r2SCAN+rVV10 run on orthorhombic NO₃I (space group P2₁2₁2₁) finished: magnetic moment = 0.00 μB/formula unit